First-principles data

| Crystal | Symmetry | Method | Result |
|---|---|---|---|
| HfP2S6 | R3 | r2SCAN+rVV10 shifted to the HSE06 gap | static index of refraction (electronic only) 2.49; high-frequency dielectric constant 6.21; real refractive index (589 nm) 2.67; Δn(λ → ∞) 0.256; optical birefringence at 589 nm 0.317; Abbe coefficient 9.9 |
| AgO$_8$W$_2$Y | P-1 | r2SCAN shifted to the HSE06 gap | static index of refraction (electronic only) 2.18; high-frequency dielectric constant 4.75; real refractive index (589 nm) 2.26; Δn(λ → ∞) 0.194; optical birefringence at 589 nm 0.229; Abbe coefficient 20 |
| F$_{32}$OPb$_8$Y$_6$ | R-3 | r2SCAN shifted to the HSE06 gap | static index of refraction (electronic only) 1.74; high-frequency dielectric constant 3.03; real refractive index (589 nm) 1.77; Δn(λ → ∞) 0.005; optical birefringence at 589 nm 0.006; Abbe coefficient 41 |
| AuAlSe2 | C2 | r2SCAN+rVV10 shifted to the HSE06 gap | static index of refraction (electronic only) 2.64; high-frequency dielectric constant 6.96; real refractive index (589 nm) 2.84; Δn(λ → ∞) 0.357; optical birefringence at 589 nm 0.439; direct-transition absorption onset at α = 1 × 10⁴ cm⁻¹ 2.82 eV |
| CmI3 | R-3 | r2SCAN+rVV10 shifted to the HSE06 gap | static index of refraction (electronic only) 2.04; high-frequency dielectric constant 4.18; real refractive index (589 nm) 2.11; Δn(λ → ∞) 0.032; optical birefringence at 589 nm 0.041; Abbe coefficient 21 |
| NaVF3 | Pnma | r2SCAN+U shifted to the HSE06 gap | static index of refraction (electronic only) 1.48; high-frequency dielectric constant 2.18; real refractive index (589 nm) 1.49; Δn(λ → ∞) 0.002; optical birefringence at 589 nm 0.002; Abbe coefficient 67 |
| Ag$_2$F$_8$KZr | P-1 | r2SCAN shifted to the HSE06 gap | static index of refraction (electronic only) 1.90; high-frequency dielectric constant 3.63; real refractive index (589 nm) 1.39; Δn(λ → ∞) 0.885; optical birefringence at 589 nm 0.720; direct-transition absorption onset at α = 1 × 10⁴ cm⁻¹ 1.23 eV |
| BaF$_6$KLiZn | F-43m | r2SCAN shifted to the HSE06 gap | static index of refraction (electronic only) 1.51; high-frequency dielectric constant 2.27; real refractive index (589 nm) 1.51; Abbe coefficient 100; direct-transition absorption onset at α = 1 × 10⁴ cm⁻¹ 9.49 eV; calculated offset of the absorption onset above the band gap 1.21 eV |